DFT results

Calculations on the TiW<sub>3</sub>(112) surface in Immm, orthorhombic (top layer TiW<sub>3</sub>, then TiW<sub>3</sub>) with DFT (r2SCAN) yield a half the trace of the surface stress tensor (tensile positive) of 3.9 N/m.
With HSE06 with spin–orbit coupling, we obtain for holes in Cu3Mg2SbO6 in R-3c a Seebeck coefficient S at T = 600 K and doping concentration 1e+18 cm⁻³ of 831 uV/K, a Seebeck coefficient S at T = 600 K and doping concentration 1e+19 cm⁻³ of 633 uV/K, a Seebeck coefficient S at T = 600 K and doping concentration 1e+20 cm⁻³ of 436 uV/K and a Seebeck coefficient S at T = 600 K and doping concentration 1e+21 cm⁻³ of 245 uV/K.
Calculations on Sc<sub>4</sub>V<sub>2</sub>O<sub>9</sub> in P-3c1, trigonal with r2SCAN+U yield a mean onsite force constant of the scandium atoms of 249 N/m, a mean onsite force constant of the vanadium atoms of 277 N/m and a mean onsite force constant of the oxygen atoms of 182 N/m.
With DFT (r2SCAN), we obtain for LaRu<sub>2</sub>Sn<sub>2</sub> in I4/mmm, tetragonal a Sn 5s electron count per atom (filled states) of 1.3, a centroid of the occupied Sn 5s PDOS (E<sub>F</sub> = 0) of -7.89 eV, a Sn 5p electron count per atom (filled states) of 2.7 and a centroid of the occupied Sn 5p PDOS (E<sub>F</sub> = 0) of -2.90 eV.
With DFT (r2SCAN), we obtain for Ca<sub>7</sub>CuPt<sub>2</sub>O<sub>12</sub> in C2, monoclinic a net magnetization of 0.05 Bohr magnetons per atom.
With rVV10, we obtain for trigonal HfS6TiZr in P312, trigonal a cell volume per atom of 21.8 Å³/atom.
With DFT (r2SCAN), we obtain for Ba<sub>2</sub>Rh<sub>5</sub>As<sub>4</sub> in Fmmm, orthorhombic an absorption cross section per unit volume of a small sphere in water from 400 to 700 nm of 18 μm²/μm³ and an absorption cross section per unit volume of a small sphere in water from 700 to 1350 nm of 8.2 μm²/μm³.
With r2SCAN+rVV10, we obtain for the Hf<sub>7</sub>Ta<sub>7</sub>O<sub>12</sub>H<sub>10</sub>(102) surface in P-4m2, tetragonal a surface formation energy of 2.07 J/m².